GaInB₂P₄ [Amm2, #38]; r2SCAN; cell volume: 268.6 Å³; number of formula units Z: 2; volume per atom: 16.79 Å³
NbAuIn [P63/mmc]; HSE06; volume of the unit cell: 111.9 Å³; number of atoms in the cell: 6
SnCdAg₂S₂Se₂ [P1, #1]; r2SCAN; cell volume: 209.4 Å³; number of atoms in the cell: 8
MnSb₂N₄H₈S₄ [C2/c, #15]; r²SCAN+rVV10; cell volume: 994.8 Å³; number of formula units Z: 4; volume per atom: 13.09 Å³
FeSc₂SiGe [C2/m, #12]; PBEsol; unit cell volume (Z = 4): 322.1 Å³
Zr-Ga-In compound ZrGaIn₂ [I4/mmm, #139]; PBEsol; cell volume V (Z = 2): 160.9 Å³; volume per atom: 20.11 Å³
hafnium phosphide HfP₂ [P6/mmm, #191]; PBE; volume of the unit cell: 48.73 Å³; number of formula units Z: 1; volume per atom: 16.24 Å³
Ba-Au-Sn-Bi compound Ba₂Au₄Sn₃Bi [P4̄m2, #115]; r2SCAN; volume of the conventional unit cell: 270.5 Å³; number of formula units Z: 1
NaSbTe2 [Fd-3m]; r2SCAN; volume of the conventional unit cell: 2020 Å³; number of atoms in the cell: 64
Ni-Pd-In compound Ni₂PdIn₂ [P3m1, #156]; PET-OMat-S (machine-learned potential); unit cell volume: 84.67 Å³; number of atoms in the cell: 5
scandium indium oxide ScIn₃O₆ [R3, #146]; SevenNet-0 (machine-learned potential); unit-cell volume (hexagonal axes): 389.2 Å³; number of formula units Z: 3
francium rubidium hydride Fr₂RbH₃ [I4/mmm, #139]; PET-MAD-S 1.6 (machine-learned potential); unit cell volume: 380.3 Å³; number of atoms in the cell: 12; volume per atom: 31.69 Å³
rhombohedral In₂O₃; PBE; volume of the conventional unit cell (hexagonal axes): 405.1 Å³; number of formula units Z: 6
zirconium titanium sulfide ZrTi₃S₈ [C222, #21]; r2SCAN; volume of the conventional unit cell: 506.5 Å³; number of formula units Z: 2
Ru₂Nb₂CN [Imma, #74]; AM05; unit cell volume (24 atoms): 287.2 Å³
SrSiVBiO₈ [P3, #143]; r2SCAN; conventional cell volume: 159.5 Å³; number of atoms in the cell: 12
Br₂ICl [C2/m, #12]; r²SCAN+D3(BJ); unit cell volume (Z = 4): 524.2 Å³
iron fluoride Fe₃F₈ [Amm2, #38]; r²SCAN+U; volume of the unit cell (Z = 2): 312.8 Å³; volume per atom: 14.22 Å³
PbSnAsBi [R3m, #160]; PBE; conventional cell volume (hexagonal axes, Z = 3): 436.3 Å³
Na [P63/mmc]; PET-OMAD-S (machine-learned potential); unit-cell volume: 72.85 Å³; number of atoms in the cell: 2
AuRhS2 [P63/mmc]; r2SCAN; volume of the unit cell: 151.8 Å³; number of formula units Z: 2
BaIn2Te4 [I-4]; r²SCAN+rVV10; conventional cell volume (14 atoms): 537.6 Å³
rubidium neptunium vanadium bromide RbNpVBr₆ [P3̄1c, #163]; r²SCAN+U+rVV10; unit-cell volume: 653.0 Å³; number of atoms in the cell: 18
CdAg₂SiSe₄ [Fmm2, #42]; PBEsol; cell volume V: 800.2 Å³; number of atoms in the cell: 32